Computed values

trigonal W(N$_{3}$)$_{6}$ (P$\bar{3}$, no. 147); HSE06+D3; unit cell volume (Z = 2) 574.2 Å³
rhombohedral SrCa$_{2}$LaAg$_{4}$ (R$\bar{3}$m, no. 166); r2SCAN meta-GGA; unit cell volume (hexagonal axes, 24 atoms) 644.6 Å³